{"formula": "La3Co2Cu4", "sg": "C2/m", "xc": "DFT (r2SCAN)", "PDOS(EF) of lanthanum 5d orbitals per eV per atom of La": 0.88, "PDOS(EF) of lanthanum 4f orbitals per eV per atom of La": 0.092, "PDOS(EF) of cobalt 3d orbitals per eV per atom of Co": 0.94, "PDOS(EF) of copper 3d orbitals per eV per atom of Cu": 0.11}
{"formula": "Ba3Ag9Zn2", "sg": "Immm", "xc": "DFT (r2SCAN)", "PDOS(EF) of barium 5d orbitals per eV per atom of Ba": 0.62, "PDOS(EF) of silver 4d orbitals per eV per atom of Ag": 0.029, "PDOS(EF) of zinc 3d orbitals per eV per atom of Zn": 0.004}
{"formula": "YRu2BC", "sg": "Cmcm", "xc": "DFT (r2SCAN)", "PDOS(EF) of yttrium 4d orbitals per eV per atom of Y": 0.54, "PDOS(EF) of ruthenium 4d orbitals per eV per atom of Ru": 1.08, "PDOS(EF) of boron 2p orbitals per eV per atom of B": 0.34, "PDOS(EF) of carbon 2p orbitals per eV per atom of C": 0.21}
{"formula": "WFeRhPt", "sg": "I-4m2", "xc": "DFT (r2SCAN)", "PDOS(EF) of tungsten 5d orbitals per eV per atom of W": 0.56, "PDOS(EF) of iron 3d orbitals per eV per atom of Fe": 0.46, "PDOS(EF) of rhodium 4d orbitals per eV per atom of Rh": 0.28, "PDOS(EF) of platinum 5d orbitals per eV per atom of Pt": 0.17}
{"formula": "La3CuIn3Ge2", "sg": "P-62m", "xc": "DFT (r2SCAN)", "PDOS(EF) of germanium 4p orbitals per eV per atom of Ge": 0.40}
{"formula": "Ca2Mg3", "sg": "P4/mmm", "xc": "DFT (r2SCAN)", "PDOS(EF) of calcium 3d orbitals per eV per atom of Ca": 0.81}
{"formula": "La2ZnSb", "sg": "Amm2", "xc": "r2SCAN+rVV10", "PDOS(EF) of lanthanum 5d orbitals per eV per atom of La": 1.06, "PDOS(EF) of lanthanum 4f orbitals per eV per atom of La": 0.077, "PDOS(EF) of zinc 3d orbitals per eV per atom of Zn": 0.011, "PDOS(EF) of antimony 5s orbitals per eV per atom of Sb": 0.010, "PDOS(EF) of antimony 5p orbitals per eV per atom of Sb": 0.081}
{"formula": "MgAg7Al4", "sg": "P-3m1", "xc": "DFT (r2SCAN)", "PDOS(EF) of silver 4d orbitals per eV per atom of Ag": 0.038, "PDOS(EF) of aluminum 3p orbitals per eV per atom of Al": 0.33}
{"formula": "MgNi5Sb", "sg": "P4/mmm", "xc": "DFT (r2SCAN)", "PDOS(EF) of nickel 3d orbitals per eV per atom of Ni": 0.72, "PDOS(EF) of antimony 5s orbitals per eV per atom of Sb": 0.032, "PDOS(EF) of antimony 5p orbitals per eV per atom of Sb": 0.26}
{"formula": "La3Ag3Ga2", "sg": "Cmcm", "xc": "DFT (r2SCAN)", "PDOS(EF) of lanthanum 5d orbitals per eV per atom of La": 1.23, "PDOS(EF) of lanthanum 4f orbitals per eV per atom of La": 0.15, "PDOS(EF) of silver 4d orbitals per eV per atom of Ag": 0.094, "PDOS(EF) of gallium 4s orbitals per eV per atom of Ga": 0.045, "PDOS(EF) of gallium 4p orbitals per eV per atom of Ga": 1.24}
{"formula": "MgRh4Zn3", "sg": "R-3m", "xc": "DFT (r2SCAN)", "PDOS(EF) of rhodium 4d orbitals per eV per atom of Rh": 0.73, "PDOS(EF) of zinc 3d orbitals per eV per atom of Zn": 0.025}
{"formula": "La3Sn", "sg": "I4/mmm", "xc": "DFT (r2SCAN)", "PDOS(EF) of lanthanum 5d orbitals per eV per atom of La": 1.06, "PDOS(EF) of lanthanum 4f orbitals per eV per atom of La": 0.13, "PDOS(EF) of tin 5s orbitals per eV per atom of Sn": 0.025, "PDOS(EF) of tin 5p orbitals per eV per atom of Sn": 0.27}
{"formula": "Y2ScRuGa3Ge2", "sg": "Amm2", "xc": "DFT (r2SCAN)", "PDOS(EF) of germanium 4p orbitals per eV per atom of Ge": 0.12}
{"formula": "Sc3Mg3Pd2", "sg": "P-62m", "xc": "DFT (r2SCAN)", "PDOS(EF) of scandium 3d orbitals per eV per atom of Sc": 0.98, "PDOS(EF) of palladium 4d orbitals per eV per atom of Pd": 0.083}
{"formula": "Y2Rh3PtGa4", "sg": "P-4m2", "xc": "DFT (r2SCAN)", "PDOS(EF) of yttrium 4d orbitals per eV per atom of Y": 0.61, "PDOS(EF) of rhodium 4d orbitals per eV per atom of Rh": 0.42, "PDOS(EF) of platinum 5d orbitals per eV per atom of Pt": 0.13, "PDOS(EF) of gallium 4s orbitals per eV per atom of Ga": 0.045, "PDOS(EF) of gallium 4p orbitals per eV per atom of Ga": 0.35}
{"formula": "Ti2Ru3Al", "sg": "P4/mmm", "xc": "DFT (r2SCAN)", "PDOS(EF) of titanium 3d orbitals per eV per atom of Ti": 0.41, "PDOS(EF) of ruthenium 4d orbitals per eV per atom of Ru": 0.29, "PDOS(EF) of aluminum 3p orbitals per eV per atom of Al": 0.25}
{"formula": "RhPd2Al4", "sg": "Cmmm", "xc": "DFT (r2SCAN)", "PDOS(EF) of rhodium 4d orbitals per eV per atom of Rh": 0.32, "PDOS(EF) of palladium 4d orbitals per eV per atom of Pd": 0.16, "PDOS(EF) of aluminum 3p orbitals per eV per atom of Al": 0.25}
{"formula": "PdAuSb", "sg": "I4mm", "xc": "DFT (r2SCAN)", "PDOS(EF) of palladium 4d orbitals per eV per atom of Pd": 0.22, "PDOS(EF) of gold 5d orbitals per eV per atom of Au": 0.078, "PDOS(EF) of antimony 5s orbitals per eV per atom of Sb": 0.053, "PDOS(EF) of antimony 5p orbitals per eV per atom of Sb": 0.46}
{"formula": "Ba3AsI2", "sg": "C2/m", "xc": "r2SCAN+rVV10", "PDOS(EF) of barium 5d orbitals per eV per atom of Ba": 0.70, "PDOS(EF) of arsenic 4s orbitals per eV per atom of As": 0.001, "PDOS(EF) of arsenic 4p orbitals per eV per atom of As": 0.058, "PDOS(EF) of iodine 5p orbitals per eV per atom of I": 0.029}
{"formula": "TiCoIrZn", "sg": "F-43m", "xc": "DFT (r2SCAN)", "PDOS(EF) of titanium 3d orbitals per eV per atom of Ti": 0.30, "PDOS(EF) of cobalt 3d orbitals per eV per atom of Co": 0.30, "PDOS(EF) of iridium 5d orbitals per eV per atom of Ir": 0.19, "PDOS(EF) of zinc 3d orbitals per eV per atom of Zn": 0.009}
{"formula": "HfRuGe2", "sg": "Pbam", "xc": "DFT (r2SCAN)", "PDOS(EF) of hafnium 5d orbitals per eV per atom of Hf": 0.57, "PDOS(EF) of ruthenium 4d orbitals per eV per atom of Ru": 0.56, "PDOS(EF) of germanium 4s orbitals per eV per atom of Ge": 0.017, "PDOS(EF) of germanium 4p orbitals per eV per atom of Ge": 0.12}
{"formula": "LaCoAs2", "sg": "Cmmm", "xc": "DFT (r2SCAN)", "PDOS(EF) of lanthanum 5d orbitals per eV per atom of La": 0.41, "PDOS(EF) of lanthanum 4f orbitals per eV per atom of La": 0.093, "PDOS(EF) of cobalt 3d orbitals per eV per atom of Co": 0.68, "PDOS(EF) of arsenic 4s orbitals per eV per atom of As": 0.016, "PDOS(EF) of arsenic 4p orbitals per eV per atom of As": 0.24}
{"formula": "LaY2Cu4Ga2", "sg": "C2/m", "xc": "DFT (r2SCAN)", "PDOS(EF) of lanthanum 5d orbitals per eV per atom of La": 1.46, "PDOS(EF) of lanthanum 4f orbitals per eV per atom of La": 0.10, "PDOS(EF) of yttrium 4d orbitals per eV per atom of Y": 1.13, "PDOS(EF) of copper 3d orbitals per eV per atom of Cu": 0.13, "PDOS(EF) of gallium 4s orbitals per eV per atom of Ga": 0.027, "PDOS(EF) of gallium 4p orbitals per eV per atom of Ga": 0.68}
{"formula": "BaNi2Ga9", "sg": "P6/mmm", "xc": "DFT (r2SCAN)", "PDOS(EF) of barium 5d orbitals per eV per atom of Ba": 0.35, "PDOS(EF) of nickel 3d orbitals per eV per atom of Ni": 0.44, "PDOS(EF) of gallium 4s orbitals per eV per atom of Ga": 0.13, "PDOS(EF) of gallium 4p orbitals per eV per atom of Ga": 0.17}
{"formula": "V3Mn2", "sg": "P4/mmm", "xc": "DFT (r2SCAN)", "PDOS(EF) of vanadium 3d orbitals per eV per atom of V": 0.61, "PDOS(EF) of manganese 3d orbitals per eV per atom of Mn": 0.27}
{"formula": "Ti4Pd3Zn2", "sg": "P-3m1", "xc": "DFT (r2SCAN)", "PDOS(EF) of titanium 3d orbitals per eV per atom of Ti": 0.75, "PDOS(EF) of palladium 4d orbitals per eV per atom of Pd": 0.15, "PDOS(EF) of zinc 3d orbitals per eV per atom of Zn": 0.011}
{"formula": "Ti5Ir6Al", "sg": "Immm", "xc": "DFT (r2SCAN)", "PDOS(EF) of titanium 3d orbitals per eV per atom of Ti": 0.75, "PDOS(EF) of iridium 5d orbitals per eV per atom of Ir": 0.23, "PDOS(EF) of aluminum 3p orbitals per eV per atom of Al": 0.27}
{"formula": "Ti4Cr2C3As3", "sg": "C2/c", "xc": "DFT (r2SCAN)", "PDOS(EF) of titanium 3d orbitals per eV per atom of Ti": 0.87, "PDOS(EF) of chromium 3d orbitals per eV per atom of Cr": 0.91, "PDOS(EF) of carbon 2p orbitals per eV per atom of C": 0.060, "PDOS(EF) of arsenic 4s orbitals per eV per atom of As": 0.007, "PDOS(EF) of arsenic 4p orbitals per eV per atom of As": 0.14}
{"formula": "Sn4SbSe7", "sg": "Cm", "xc": "r2SCAN+rVV10", "PDOS(EF) of tin 5s orbitals per eV per atom of Sn": 0.21, "PDOS(EF) of tin 5p orbitals per eV per atom of Sn": 0.049, "PDOS(EF) of antimony 5s orbitals per eV per atom of Sb": 0.10, "PDOS(EF) of antimony 5p orbitals per eV per atom of Sb": 0.17, "PDOS(EF) of selenium 4p orbitals per eV per atom of Se": 0.28}
{"formula": "ZrGaSi", "sg": "Cmcm", "xc": "DFT (r2SCAN)", "PDOS(EF) of zirconium 4d orbitals per eV per atom of Zr": 0.77, "PDOS(EF) of gallium 4s orbitals per eV per atom of Ga": 0.022, "PDOS(EF) of gallium 4p orbitals per eV per atom of Ga": 0.27, "PDOS(EF) of silicon 3p orbitals per eV per atom of Si": 0.083}
{"formula": "YNi3As2", "sg": "P-3m1", "xc": "DFT (r2SCAN)", "PDOS(EF) of yttrium 4d orbitals per eV per atom of Y": 0.59, "PDOS(EF) of nickel 3d orbitals per eV per atom of Ni": 0.62, "PDOS(EF) of arsenic 4s orbitals per eV per atom of As": 0.030, "PDOS(EF) of arsenic 4p orbitals per eV per atom of As": 0.27}
{"formula": "Ac2AgIn3", "sg": "Cm", "xc": "DFT (r2SCAN)", "PDOS(EF) of actinium 6d orbitals per eV per atom of Ac": 0.90, "PDOS(EF) of actinium 5f orbitals per eV per atom of Ac": 0.082, "PDOS(EF) of silver 4d orbitals per eV per atom of Ag": 0.048, "PDOS(EF) of indium 5s orbitals per eV per atom of In": 0.033, "PDOS(EF) of indium 5p orbitals per eV per atom of In": 0.25}